Br2ClCs3 [#164] / hybrid DFT (HSE06) / unit cell volume (Z = 1): 285.4 Å³
Cr2Ga2Y [#139] / PET-OMat-S (machine-learned potential) / unit cell volume: 168.3 Å³ / number of formula units Z: 2
Ca2Hf3O8 [#12] / PBE0 / unit cell volume: 367.9 Å³ / number of formula units Z: 2
BaNi5Pr4 [#63] / DFT-PBEsol / unit cell volume (40 atoms): 943.6 Å³
GeAs2Te [R3m] / r2SCAN+rVV10 / unit cell volume (hexagonal axes, Z = 3): 299.6 Å³
Al2Pt [#139] / DFT (r2SCAN) / unit cell volume (Z = 2): 89.79 Å³ / volume per atom: 14.96 Å³
HSY [#187] / DFT (LDA) / unit cell volume (Z = 1): 42.51 Å³
In5NiTi [#123] / hybrid DFT (HSE06) / unit cell volume: 142.0 Å³ / number of atoms in the cell: 7